Simulation summary

Task: estimate the PBE+D3(BJ)-ATM result for C in Fd-3m.
Answer: unit cell volume 45.09 Å³ and number of atoms in the cell 8

Task: estimate the WC result for Sn2TaNb3Ge4Sb2 in I4mm.
Answer: unit cell volume 457.9 Å³ and number of atoms in the cell 24

Task: estimate the PET-OMat-S (machine-learned potential) result for In3PAsSb in Imm2.
Answer: unit cell volume 368.8 Å³, number of formula units Z 2 and volume per atom 30.73 Å³

Task: estimate the DFT (r2SCAN) result for Hf3PdCu2Zn3 in P-62m (remark: doubtful: it relaxed to a cell whose proportions differ from the given one's by over 8%).
Answer: unit cell volume (9 atoms) 145.2 Å³

Task: estimate the r2SCAN+D3(BJ)-ATM result for GaAlNAs in P3m1.
Answer: unit cell volume 65.45 Å³ and number of formula units Z 1

Task: estimate the DFT (PBE) result for Hf2N2Se in P-3m1.
Answer: unit cell volume (Z = 1) 76.05 Å³

Task: estimate the hybrid DFT (HSE06) result for TaRu5Si4 in P4/mmm.
Answer: unit cell volume 128.4 Å³, number of atoms in the cell 10 and volume per atom 12.84 Å³

Q: What does Stillinger-Weber (force field) give for Cd2Hg3S5 in R3m?
A: The unit cell volume (hexagonal axes, 30 atoms) is 750.4 Å³.

Q: What does r2SCAN+rVV10 give for Zn3Al2Te6 in C2?
A: The unit cell volume (Z = 2) is 649.4 Å³ and the volume per atom is 29.52 Å³.

Q: What does PET-OMat-S (machine-learned potential) give for IrGe in P63/mmc?
A: The unit cell volume (4 atoms) is 66.55 Å³ and the volume per atom is 16.64 Å³.

Task: estimate the r2SCAN+rVV10 result for CO2 in P42/mnm.
Answer: unit cell volume (Z = 2) 78.54 Å³ and volume per atom 13.09 Å³

Task: estimate the r2SCAN+U result for Cu2MoO4 in I41/amd.
Answer: unit cell volume (28 atoms) 407.1 Å³ and volume per atom 14.54 Å³